## Y6ZnSe2S3 (C2/m)
DFT-r2SCAN results
R(450 nm): 33 %
R(550 nm): 45 %
R(633 nm): 46 %
R(650 nm): 47 %

## Tl2BaCeCl8 (Pmmm)
r²SCAN+rVV10 results
E above hull: 62 meV/atom
atomization energy per atom: 3.91 eV/atom
calculated density: 4.48 g/cc
DFT+SOC formation energy: -2.063 eV/atom

## LaPtI (P-3m1)
rVV10 results
conduction-band effective mass: 1.13 m0

## In4AsP3 (P-43m)
r²SCAN+rVV10 and r²SCAN results
Fröhlich α (electrons): 0.099
electron polaron binding energy: 3.9 meV
electron-polaron mass m_pol: 0.061 m0
Frohlich coupling strength for holes: 0.265
h⁺ polaron binding energy: 10 meV
polaronic hole mass: 0.51 m0

## beta-trisilicon tetranitride, Mg_Si-O_N complex
PBE0 results
remark: the host may rearrange around Mg_Si–O_N(-3)
ε(−/3−) − Ev: 5.90 eV

## Y2FeNi3Ge4 (P-4m2)
DFT-r2SCAN results
bulk modulus K: 126 GPa

## ordered Sn0.5Ge0.5Se (Pmn21), for T = 300 K
r²SCAN+rVV10 results
frequency ω at which the normalized cumulative κL of 100 nm grains reaches 50%: 51 cm^-1
frequency ω at which the normalized cumulative κL of 100 nm grains reaches 90%: 111 cm^-1

## NdZnAsO (P4/nmm), (101) slab, outermost layer Nd, subsurface ZnO, from the bulk band edges
DFT-r2SCAN results
remark: 4f levels left out
surface ionization potential (IP): 2.97 eV

## Sc2BiSe (P-6m2), (20-21) slab
r²SCAN+rVV10 results
surface formation energy: 1.01 J/m^2

## Tl2SnF4 (P21/m)
r²SCAN shifted to the HSE06 gap results
static refractive index n(0): 1.97
clamped-ion dielectric permittivity ε(∞): 3.89
real part of the complex refractive index at 589 nm: 2.07
Δn (long-wavelength limit): 0.086
birefringence value (Δn) at λ = 589 nm: 0.156
Abbe's number: 12

## RbZnCrCl6 (P312)
r²SCAN+U+rVV10 results
nearest-neighbour Cr–Cl distance: 2.36 Å
nearest-neighbour Zn–Cl distance: 2.45 Å
nearest-neighbour Rb–Cl distance: 3.23 Å

## RbKTe (P4/nmm)
EV93 results
remark: doubtful
harmonic mean of the directional hole effective masses: 1.632 m0